Crystal  Symmetry  System  Functional  Result  measured
cubic CsClO4  F-43m  -  r2SCAN  powder SHG coefficient 0.28 pm/V; maximum SHG coefficient d for parallel pump and harmonic polarizations 0.38 pm/V; RI 1.452; Miller coefficient 0.206 pm/V  CsClO4 (Pnma): refractive index 1.479 (at 589 nm)
La5Gd3O12  P1  -  r2SCAN  elastic tensor component C45 8.9 GPa; elastic tensor component C46 0.4 GPa; elastic tensor component C56 0.2 GPa  -
LaYMnRh2  Pmmn  SL with (m, n) = (2, 2)  PET-OMat-S (machine-learned potential)  bulk elastic modulus 80 GPa  -
MgV4O10  P-1  -  r2SCAN+U  MFP above which phonons contribute half of κL at room temperature from the Boltzmann transport equation with r²SCAN+U 48.3 nm; r2SCAN+U BTE 4ph share of heat-carrying phonon scattering at room temperature 5.0 %  -
NbMoB  Cmcm  -  r2SCAN  volume 12.9 A^3/atom  -
Zr2Ni6Ga  P-3m1  -  r2SCAN  modulus of the nickel nuclear quadrupole coupling e²Qq/h 10.0 MHz; highest nuclear quadrupole resonance frequency of nickel 5.51 MHz; main component Vzz of the EFG tensor at Ga -5.18 ×10²¹ V/m²; ηQ(Ga) 0.00; modulus of the gallium nuclear quadrupole coupling e²Qq/h 21.4 MHz; highest nuclear quadrupole resonance frequency of gallium 10.7 MHz  -
Y3IrGa3Sn2  P-62m  -  r2SCAN  ρ × λ (worst axis) 37.1 ×10⁻¹⁶ Ω m²  -
Li2MnSiSe4  Pmn2_1  -  r2SCAN  c-axis hole effective mass 1.3 m0; m*h,b 3.2 m0; hole effective mass along a 3.7 m0  -
Fe6BSi2  P-62m  -  PBEsol  formation energy from the elements -0.41 eV/atom  -
delta-Mg(BH4)2  -  n-type conduction  r2SCAN+SOC  Seebeck coefficient (1e+18 cm⁻³ doping, 300 K) -430 uV/K; Seebeck coefficient (1e+19 cm⁻³ doping, 300 K) -237 uV/K; Seebeck coefficient (1e+20 cm⁻³ doping, 300 K) -83 uV/K  -
Zr4PtZn  Cmmm  -  r2SCAN  wavenumber of the lowest-lying optical phonon at the Brillouin zone centre (negative if imaginary) 33.87 cm⁻¹  -
Mg3ZrRh2  Amm2  -  r2SCAN  bulk elastic modulus 80 GPa  -